DFT results

LDA run on ScGaN2 (P3m1) finished: theoretical bandgap energy = 2.31 eV